Calculated properties

HSE06 with spin–orbit coupling run on Au1 In1 S2 [P63/mmc, hexagonal], negative charge carriers (e⁻) finished: Seebeck coefficient (1e+18 cm⁻³ doping, 900 K) = -529 μV K⁻¹, Seebeck coefficient (1e+19 cm⁻³ doping, 900 K) = -338 μV K⁻¹, Seebeck coefficient (1e+20 cm⁻³ doping, 900 K) = -184 μV K⁻¹
r2SCAN with spin–orbit coupling run on ordered In1.75Ga0.25O3 [C2/c, monoclinic], negative charge carriers (e⁻) finished: Seebeck coefficient (1e+18 cm⁻³ doping, 900 K) = -438 μV K⁻¹, Seebeck coefficient (1e+19 cm⁻³ doping, 900 K) = -245 μV K⁻¹, Seebeck coefficient (1e+20 cm⁻³ doping, 900 K) = -90 μV K⁻¹
HSE06 with spin–orbit coupling run on K4 O4 Pb1 [P-1, triclinic], negative charge carriers (e⁻) finished: Seebeck coefficient (1e+18 cm⁻³ doping, 900 K) = -560 μV K⁻¹, Seebeck coefficient (1e+19 cm⁻³ doping, 900 K) = -363 μV K⁻¹, Seebeck coefficient (1e+20 cm⁻³ doping, 900 K) = -177 μV K⁻¹
r2SCAN with spin–orbit coupling run on Ag1 C2 O6 Sc1 [C2/c, monoclinic], negative charge carriers (e⁻) finished: Seebeck coefficient (1e+18 cm⁻³ doping, 900 K) = -787 μV K⁻¹, Seebeck coefficient (1e+19 cm⁻³ doping, 900 K) = -588 μV K⁻¹, Seebeck coefficient (1e+20 cm⁻³ doping, 900 K) = -390 μV K⁻¹, Seebeck coefficient (1e+21 cm⁻³ doping, 900 K) = -195 μV K⁻¹
r2SCAN with spin–orbit coupling run on Na2SiO2(OH)2·4H2O [P-1, triclinic], negative charge carriers (e⁻) finished: Seebeck coefficient (1e+18 cm⁻³ doping, 900 K) = -552 μV K⁻¹, Seebeck coefficient (1e+19 cm⁻³ doping, 900 K) = -355 μV K⁻¹, Seebeck coefficient (1e+20 cm⁻³ doping, 900 K) = -170 μV K⁻¹
r2SCAN with spin–orbit coupling run on Ca2 S5 Sb2 [P21/c, monoclinic], negative charge carriers (e⁻) finished: Seebeck coefficient (1e+18 cm⁻³ doping, 900 K) = -632 μV K⁻¹, Seebeck coefficient (1e+19 cm⁻³ doping, 900 K) = -433 μV K⁻¹, Seebeck coefficient (1e+20 cm⁻³ doping, 900 K) = -233 μV K⁻¹, Seebeck coefficient (1e+21 cm⁻³ doping, 900 K) = -58 μV K⁻¹
HSE06 with spin–orbit coupling run on As1 Se1 Si1 [Pnna, orthorhombic], hole transport finished: Seebeck coefficient (1e+18 cm⁻³ doping, 900 K) = 762 μV K⁻¹, Seebeck coefficient (1e+19 cm⁻³ doping, 900 K) = 564 μV K⁻¹, Seebeck coefficient (1e+20 cm⁻³ doping, 900 K) = 366 μV K⁻¹, Seebeck coefficient (1e+21 cm⁻³ doping, 900 K) = 169 μV K⁻¹
r2SCAN with spin–orbit coupling run on Bi1 Se2 [C2/m, monoclinic], negative charge carriers (e⁻) (remark: The undoped crystal's own electrons and holes change the coefficient by 10 μV/K or more up to 10¹⁸ per cm³ at 600 K and up to 10¹⁹ at 900 K, and the second set's often at heavier doping and lower temperature too. Those values hang on the gap, and on giving electrons and holes the same relaxation time. r2SCAN usually makes a gap too narrow. HSE06 gives these bands a gap of 0.70 eV) finished: Seebeck coefficient (1e+18 cm⁻³ doping, 900 K) = -39 μV K⁻¹, Seebeck coefficient (1e+19 cm⁻³ doping, 900 K) = -303 μV K⁻¹, Seebeck coefficient (1e+20 cm⁻³ doping, 900 K) = -228 μV K⁻¹, Seebeck coefficient (1e+21 cm⁻³ doping, 900 K) = -85 μV K⁻¹
HSE06 with spin–orbit coupling run on Pt1 S1 Se1 [P3m1, trigonal], negative charge carriers (e⁻) finished: Seebeck coefficient (1e+18 cm⁻³ doping, 900 K) = -214 μV K⁻¹, Seebeck coefficient (1e+19 cm⁻³ doping, 900 K) = -444 μV K⁻¹, Seebeck coefficient (1e+20 cm⁻³ doping, 900 K) = -347 μV K⁻¹, Seebeck coefficient (1e+21 cm⁻³ doping, 900 K) = -175 μV K⁻¹
HSE06 with spin–orbit coupling run on CuPSe4 [C2/c], electrons finished: Seebeck coefficient (1e+18 cm⁻³ doping, 900 K) = -685 μV K⁻¹, Seebeck coefficient (1e+19 cm⁻³ doping, 900 K) = -540 μV K⁻¹, Seebeck coefficient (1e+20 cm⁻³ doping, 900 K) = -343 μV K⁻¹, Seebeck coefficient (1e+21 cm⁻³ doping, 900 K) = -149 μV K⁻¹
HSE06 with spin–orbit coupling run on benitoite-type BaSi4O9, hole transport finished: Seebeck coefficient (1e+18 cm⁻³ doping, 900 K) = 799 μV K⁻¹, Seebeck coefficient (1e+19 cm⁻³ doping, 900 K) = 601 μV K⁻¹, Seebeck coefficient (1e+20 cm⁻³ doping, 900 K) = 403 μV K⁻¹, Seebeck coefficient (1e+21 cm⁻³ doping, 900 K) = 208 μV K⁻¹
r2SCAN with spin–orbit coupling run on Ba3CaBi2O9 [P-3m1], holes (remark: The undoped crystal's own electrons and holes change the coefficient by 10 μV/K or more up to 10¹⁹ per cm³ at 600 K and up to 10²⁰ at 900 K, and the second set's often at heavier doping and lower temperature too. Those values, of which some even have their sign reversed, hang on the gap, and on giving electrons and holes the same relaxation time. r2SCAN usually makes a gap too narrow. HSE06 gives these bands a gap of 1.38 eV) finished: Seebeck coefficient (1e+18 cm⁻³ doping, 900 K) = -221 μV K⁻¹, Seebeck coefficient (1e+19 cm⁻³ doping, 900 K) = -87 μV K⁻¹, Seebeck coefficient (1e+20 cm⁻³ doping, 900 K) = 411 μV K⁻¹, Seebeck coefficient (1e+21 cm⁻³ doping, 900 K) = 256 μV K⁻¹